According to r2SCAN+rVV10, Sc3GaN4 [Pmmm] has a unit-cell volume of 86.95 Å³, a number of atoms in the cell of 8 and a volume per atom of 10.87 Å³. According to PBE+U, Mn4InGaO7 (manganese indium gallium oxide) [P63/mmc, #194] has a unit-cell volume of 347.4 Å³ and a number of atoms in the cell of 26. According to DFT (PBEsol), CoCu2 [Fm-3m] has a unit-cell volume of 158.6 Å³, a number of atoms in the cell of 12 and a volume per atom of 13.21 Å³. According to r2SCAN+rVV10, CsClO2 [Cmcm, #63] has a unit-cell volume of 351.7 Å³ and a number of atoms in the cell of 16. According to DFT (PBEsol), Ti8AgPdZn2 intermetallic [I4/mmm, #139] has a unit-cell volume (Z = 2) of 381.2 Å³. According to PET-MAD-S 1.6 (machine-learned potential), ZrTaB4 (zirconium tantalum boride) [Immm, #71] has a unit-cell volume (Z = 2) of 115.8 Å³ and a volume per atom of 9.646 Å³. At the DFT (r2SCAN) level, NaCaRhH6 (sodium calcium rhodium hydride) [F-43m, #216] shows a unit-cell volume of 366.8 Å³ and a number of atoms in the cell of 36. At the DFT (LDA) level, ordered Ge0.5Si0.5O2 [Ima2, #46] shows a unit-cell volume of 490.0 Å³ and a number of atoms in the cell of 24. According to DFT (r2SCAN), Al3SbO7 [P-1, #2] has a unit-cell volume of 210.3 Å³, a number of atoms in the cell of 22 and a volume per atom of 9.560 Å³. At the DFT (PBEsol) level, MgAgAs-type LuNiSb shows a unit-cell volume of 236.5 Å³ and a number of formula units Z of 4. At the DFT (r2SCAN) level, CsNaHgTe2 (cesium sodium mercury telluride) [I-4m2, #119] shows a unit-cell volume (10 atoms) of 366.1 Å³ and a volume per atom of 36.61 Å³. At the PET-OMat-S+D3(BJ) (machine-learned potential) level, BaZnAsI [R-3m, #166] shows a unit-cell volume (hexagonal axes) of 772.0 Å³, a number of atoms in the cell of 24 and a volume per atom of 32.16 Å³. According to PBE+D3, zinc germanium nitride (ZnGeN2) [P-6m2, #187] has a unit-cell volume of 53.00 Å³, a number of atoms in the cell of 4 and a volume per atom of 13.25 Å³. At the PET-OMat-S (machine-learned potential) level, V2SnMoO8 (vanadium tin molybdenum oxide) [Immm, #71] shows a unit-cell volume of 271.0 Å³ and a number of formula units Z of 2. At the PET-MAD-S 1.6 (machine-learned potential) level, InGa3As2P2 [Amm2, #38] shows a unit-cell volume of 366.2 Å³ and a number of atoms in the cell of 16. According to DFT (r2SCAN), Y2ScZrO (yttrium scandium zirconium oxide) [P4/mmm, #123] has a unit-cell volume (Z = 1) of 108.0 Å³.